Computed values

DFT-r2SCAN predicts that orthorhombic Ti3CaO7 in Pnma, orthorhombic has an optical permittivity ε_opt of 3.73, a lattice contribution to the static dielectric constant of 6.23, a refractive index of 1.93, an optical anisotropy Δn of 0.042, a normal-incidence reflectance below the band gap of 0.101 and an electronic polarizability of 16.6 Å³ per formula unit.
DFT-r2SCAN gives monoclinic MoSc5N6 in C2/m, monoclinic a Pugh's ratio B/G of 1.29, a longitudinal elastic wave velocity (vl) of 9.45 km/s, a shear wave velocity of 5.83 km/s, an average speed of sound of 6.43 km/s, a characteristic Debye temperature Θ of 859 K and a κL,min of 2.4 W m⁻¹ K⁻¹.
r²SCAN+U+rVV10 gives C6H12CaMnO12 in C2/c a linear pressure coefficient of Eg of -78.3 meV/GPa, a calculated hydrostatic deformation potential of the gap (dE_g/dlnV) of 2.32 eV, a calculated direct-gap volume deformation potential aV of 2.26 eV, a logarithmic volume derivative of the magnetic moment of 0.00 and a bulk modulus of 29.6 GPa.
r²SCAN+rVV10 predicts that monoclinic AuPCl4 in P2_1/c, monoclinic has an average Bader charge of Au of 0.17 e, an average Bader charge of P of 2.00 e and an average Bader charge of Cl of -0.54 e.
DFT-r2SCAN predicts that LiSrBi in Pnma has an elastic shear modulus of 25 GPa and a Young's modulus (Y) of 59 GPa.
DFT-r2SCAN predicts that tetragonal CaBa3F8 in I4/mmm, tetragonal has an EFG Vzz (Ca) of 0.026 ×10²¹ V/m², a ηQ(Ca) of 0.00, a Ca quadrupolar coupling constant CQ (absolute value) of 0.026 MHz, a highest pure quadrupole resonance frequency of calcium of 0.006 MHz, an EFG Vzz (F) of 1.36 ×10²¹ V/m² and a ηQ(F) of 0.24.
DFT-r2SCAN gives tetragonal Al6HfLi in P4/mmm, tetragonal a V/N of 16 A^3/atom.
DFT-r2SCAN gives Au10Zn2Bi in Fmmm a real part ε1 of the complex permittivity for 633 nm light of -8.8 and an ε″(633 nm) of 15.
diffusion Monte Carlo on cohesion (with LDA's fixed nodes, against r²SCAN) predicts that rhombohedral AlTe in R3m, rhombohedral has a cohesive energy correction ΔE_coh from diffusion quantum Monte Carlo of 0.05 eV atom⁻¹.
DFT-r2SCAN gives tetragonal Al4Nb2Zr in I4/mmm, tetragonal a reflectance dip wavelength of 620 nm and a reflectance at the local minimum of the reflection spectrum of 48 %.
revPBE gives Li3Al2 in R-3m an enthalpy of formation of -0.2 eV atom⁻¹.
DFT-HSE06 gives monoclinic In4BAs3Sb2 in Cm, monoclinic a calculated band gap Eg of 0.3 eV.
vdW-DF-C09 predicts that monoclinic Cu3GaSc2O6 in C2/m, monoclinic has an enthalpy of formation of -2.2 eV atom⁻¹.
G0W0+BSE predicts that trigonal Ga3Cd3Si2SbO14 in P321, trigonal has a R at 589 nm of 9.832 % and an index of refraction n for 589 nm light of 1.914.
r²SCAN+rVV10 with HSE06 band edges predicts that F on Se's site in In2TeSe2 in I41md (in the growth that favours it most) has a formation energy at the VBM for charge state +1 of -0.03 eV and a formation energy at the VBM for charge state -1 of 2.56 eV.
DFT-r2SCAN gives double perovskite OsLa2LiO6 a density of 7.63 g cm⁻³, a ΔE vs. competing phases of -44 meV per atom and a cohesive energy of 6.18 eV atom⁻¹.
DFT-r2SCAN predicts that monoclinic Ni2Mn in Cm, monoclinic has a net magnetization of 0.1 Bohr magnetons per atom.
DFT-HSE06 gives the N–vacancy pair moving on the O sublattice in wurtzite ZnO (1+ charge state) (remark: this method missed its lab check) a migration barrier in the (0 0 1) plane of 1.59 eV.
DFT-r2SCAN gives NiCuZn2 in P4/mmm a number of electrons in occupied 3d states per Ni atom of 9.1, an occupied Ni 3d band centre relative to EF of -1.78 eV, a number of electrons in occupied 3d states per Cu atom of 9.8, an occupied Cu 3d band centre relative to EF of -3.49 eV, a number of electrons in occupied 3d states per Zn atom of 10 and an occupied Zn 3d band centre relative to EF of -7.69 eV.
DFT-r2SCAN predicts that Ag8AuZn2 in C2/m has an ε″ (interband, 3 eV) of 3.8 and an ε″ (interband, 5 eV) of 3.9.
DFT-r2SCAN predicts that orthorhombic Zn11Zr3 in Immm, orthorhombic has a bulk modulus B of 113 GPa.
DFT-r2SCAN gives cubic Zn4OSe3 in P-43m, cubic (temperature: 300, carriers: holes, doping: 19) a p-type power factor anisotropy at 300 K (AMSET, best-axis peak over worst-axis value at the same doping) of 1.0, a peak p-type ZT at 300 K with an assumed lattice thermal conductivity of 0.55, a hole deformation potential of 2.2 eV, a high-frequency dielectric constant ε∞ used in the AMSET calculation of 6.6 and an ε_static as supplied to AMSET of 11.1.
DFT-HSE06 gives LuScNb2Si2 in Ima2 an enthalpy of formation of -0.7 eV atom⁻¹.
DFT-r2SCAN predicts that MoCrMn4 in F-43m has a V/N of 14 A^3/atom.
DFT-r2SCAN predicts that monoclinic PdP4 in P2_1/c, monoclinic has a real part ε1 of the complex permittivity for 633 nm light of 6.2 and an ε″(633 nm) of 7.8.
r²SCAN+rVV10 gives In0.88Zn0.12O1.44 glass (remark: a learned potential made the glass) a Cahill-Pohl minimum thermal conductivity at 300 K of 0.88 W m⁻¹ K⁻¹, a high-temperature amorphous limit of thermal conductivity (Cahill–Pohl) of 0.98 W m⁻¹ K⁻¹, a compressional wave velocity of 4.97 km/s and a shear wave speed of 2.43 km/s.
DFT-r2SCAN gives a tetragonal Ti2Ba3O7(001) slab in I4/mmm, tetragonal a surface ionization potential (IP) of 3.4 eV.
DFT-PBEsol gives tetragonal CuMg in P4/mmm, tetragonal (using the MgNi cell parameters) a lowest q = 0 optical phonon frequency ν_opt (minus sign if imaginary) of 279.4 1/cm.
DFT-r2SCAN gives tetragonal RuScYSi2 in I-4m2, tetragonal a plasma energy ħω_p of 3.73 eV, a √⟨v_F²⟩ of 4.94 ×10⁵ m/s, a ρλ of 18.1 ×10⁻¹⁶ Ω m², an ωp,min of 3.20 eV, a maximum plasma frequency of 3.97 eV and a ρλ product along the best axis of 16.6 ×10⁻¹⁶ Ω m².
DFT-r2SCAN gives tetragonal Al2La3 in P4_2/mnm, tetragonal a V/N of 30 A^3/atom.
DFT-r2SCAN predicts that Ca3CuIrO6 in C2/c (at 300 K) has a median vg (heat carriers, highest-κ direction) of 2.4 km/s and a median relaxation time of heat-carrying phonons along the highest-κ direction of 5.3 ps.
DFT-HSE06 predicts that a neutral Ta vacancy (next to 12 Cr, 3 Ga and 1 Ta) in Ta3Cr8Ga in P3m1 (36-atom cell) has an average DOS within approximately ±0.4 eV of the Fermi level of 0.602 states/eV per atom.